| formula | symmetry | system | method | remark | result | experimental value |
|---|---|---|---|---|---|---|
| BaPtAuSb2 | P21/m | - | r2SCAN+rVV10 | - | mean formation energy of a set of vacancies 1.16 eV | - |
| TlPuCl4 | C2/c | - | r2SCAN+rVV10 | - | V/N 30.3 Å³ per atom | - |
| RuAg | Pm-3m | - | DFT-r2SCAN | - | V/N 15.3 Å³ per atom | - |
| Hf4MnFeIr2 | P4/mmm | 1 + 1 superlattice | DFT-PBEsol | - | net spin moment 0.11 Bohr magnetons per atom | - |
| Ba2Sc2O5 | P4/mmm | - | DFT-r2SCAN | - | computed minimum direct energy gap 1.92 eV | - |
| Zr2Rh5GaB2 | P4/mbm | - | DFT-r2SCAN | - | ε_1 at 633 nm 4.1; ε_2 at 633 nm 23 | - |
| V4GaC2As | P-6m2 | - | DFT-r2SCAN | - | second-order elastic constant C11 339 GPa; second-order elastic constant C12 96.5 GPa; second-order elastic constant C13 143 GPa; second-order elastic constant C33 328 GPa; second-order elastic constant C44 164 GPa | - |
| EuThAs2 | R-3m | - | r2SCAN+rVV10 | - | absolute value of the spin moment μ_S at the Eu site (SOC included) 6.67 μB | - |
| CeHg2In3Br6 | C2/m | - | r2SCAN+U | - | E_form -1.08 eV/atom | - |
| ZnSO4·H2O | C2/c | - | GW (G0W0 from r2SCAN) | - | computed band gap 8.11 eV | - |
| Sr2CaPd8Pt | R-3m | - | DFT-r2SCAN | - | Ca quadrupolar coupling magnitude 2.97 MHz; highest Ca NQR frequency 0.635 MHz | - |
| Au2InSn | Pmmn | (100)-oriented surface, film 4.2 angstroms in thickness | DFT-HSE06 | - | computed band gap 0.00 eV | - |
| MgV2O2(BO3) | Pbam | - | r2SCAN+U | - | pressure derivative of the band gap 3.7 meV/GPa; computed band gap volume deformation potential -0.65 eV; computed volume deformation potential of the minimum direct band gap -0.76 eV; relative change in magnetic moment per unit volumetric strain, (dM/M)/(dV/V) 0.28; bulk modulus under hydrostatic loading 175 GPa | - |
| CdSnP2 | P-4m2 | temperature: 300 | Boltzmann equation in PET-MAD, on a structure that the potential relaxed and DFT didn't | - | direction-averaged lattice thermal conductivity at room temperature from the phonon BTE with a machine-learning interatomic potential 20.95 W/(m K); largest eigenvalue of the κ_l tensor at room temperature (MLIP + BTE) 21.32 W/(m K); min. principal κ_L (300 K, BTE, MLIP) 20.19 W/(m K); MLIP-based Boltzmann-transport lattice thermal conductivity anisotropy (highest/lowest direction) at room temperature 1.06; direction-averaged LTC in the isotopically pure limit at room temperature (MLP-based phonon BTE) 22.43 W/(m K); avg. phonon linewidth/frequency (300 K, BTE, ML potential) 0.45 % | CdSnP2 (chalcopyrite, I-42d): thermal conductivity 14 W/(m K) (300 K) |
| 1T-ZrTe2 | - | - | r2SCAN+rVV10 | - | second-order elastic constant C11 76.4 GPa; second-order elastic constant C12 15.5 GPa; second-order elastic constant C13 10.4 GPa; second-order elastic constant C33 37.0 GPa; second-order elastic constant C44 14.8 GPa; second-order elastic constant C14 -4.6 GPa | - |
| LaY3Ag2 | P4/mmm | - | DFT-r2SCAN | - | bulk modulus B 48 GPa | - |
| ordered NbMn2Sn0.75Ge0.25 | Pm-3m | double counting: fixed, bands: r2scan, kelvin: 600 | r2SCAN+DMFT at 600 K with a fixed double counting, paramagnetic | - | DMFT bandgap E_g in the PM phase 0.0 eV; max. long-lived local moment m_z (DMFT, PM phase) 0.89 μB; largest DMFT instantaneous on-site magnetic moment (z component) 2.17 μB | - |
| La2Au4Ga3Ge | P-4m2 | - | DFT-r2SCAN | - | ε_2^inter(0.5 eV) 69; ε_2^inter(0.75 eV) 36; ε_2^inter(1 eV) 27; ε_2^inter(1.25 eV) 20; ε_2^inter(1.5 eV) 19; ε_2^inter(2 eV) 18 | - |
| Rb3NaPu2Se6 | C2/m | - | r2SCAN+rVV10 | - | ΔE to next VB (same spin) 0.08 eV | - |
| BiNbO4 | Cmc21 | uniaxially strained by +1% along [100] | DFT-PBEsol | - | directional harmonic mean hole mass ⟨1/m_h*⟩⁻¹ 1.401 m₀; E_strain 1.156 meV per atom; longitudinal stress in uniaxial tension (+) or compression (−) 2.794 GPa | - |
| Ti2CrGe2 | P4/mbm | - | DFT-r2SCAN | - | ε_2^inter(3 eV) 14; ε_2^inter(5 eV) 10 | - |
| half-Heusler DyAuPb | - | - | DFT-r2SCAN | - | number of electrons in occupied 6p states per Pb atom 3.1; centre of gravity of the occupied Pb 6p states with respect to the Fermi energy -2.68 eV | - |
| Cu2NiO2 | P-3m1 | - | BLYP | - | electronic density of states near the Fermi level (within about 0.2 eV) 0.499 states/eV per atom; spin polarisation of the electronic states near the Fermi level 66.81 %; largest local spin magnetic moment μ_spin 0.753 μB | - |
| Ca3Tm2UN6 | C2/m | - | DFT-r2SCAN | - | number of electrons in occupied 5d states per Tm atom 1.6; normalized first moment of the occupied Tm 5d projected density of states about the VBM -1.84 eV; number of electrons in occupied 6d states per U atom 2.0; normalized first moment of the occupied U 6d projected density of states about the VBM -2.32 eV; number of electrons in occupied 5f states per U atom 2.6; normalized first moment of the occupied U 5f projected density of states about the VBM -0.97 eV | - |
| Bi2AsS2 | C2/m | P_S center, on the 4i (0.47, 0, 0.76) site | DFT-HSE06 | - | transition level ε(1−/0) measured from the VBM 0.00 eV; transition level ε(1−/0) measured down from the CBM 0.68 eV | - |
| Ca2GeO4 | Pnma | interstitial O | r2SCAN with HSE06 band edges | - | transition level ε(1+/2+) measured from the VBM 0.04 eV; transition level ε(1+/2+) measured down from the CBM 5.43 eV; transition level ε(0/1+) measured from the VBM 1.21 eV; transition level ε(0/1+) measured down from the CBM 4.25 eV; transition level ε(1−/0) measured from the VBM 2.91 eV; transition level ε(1−/0) measured down from the CBM 2.56 eV | - |
| amorphous Sn0.6Zr0.4O2 on 4H-SiC | - | - | dielectric-dependent PBE0 | a learned potential made the glass | computed dielectric film band gap (E_g) 4.272 eV | - |
| Mg6PdIn3 | P21/m | - | DFT-r2SCAN | - | (ρλ)_max (worst transport axis) 17.8 ×10⁻¹⁶ Ω m² | - |
| amorphous La18.18Si18.18O63.64 | - | Ca_La center, site-averaged | DFT-HSE06 | this method missed its lab check; a learned potential made the glass; only 1 of 6 sites gave a value | vertical CTL (-1 → 0) vs. VBM -0.13 eV; vertical (Franck–Condon) -1 → 0 transition level below the CBM 6.07 eV | - |
| Na3TaF8 | C2/c | under biaxial strain of +2% in the (100) plane, other dimensions fixed | DFT-r2SCAN | doubtful | E_strain 2.195 meV per atom | - |
| Hf3VMn8 | P3m1 | - | DFT-r2SCAN | - | electric field gradient V_zz at V -1.56 ×10²¹ V/m²; vanadium electric field gradient (EFG) asymmetry parameter 0.34; V quadrupolar coupling magnitude 1.96 MHz; highest V NQR frequency 0.414 MHz | - |
| HfAgGa | P-6m2 | - | DFT-r2SCAN | - | hyperbolic spectral bandwidth Δ(ħω) 0.00 eV; absorptive part ε_2 of the interband dielectric function averaged from 800 to 2500 nm 23 | - |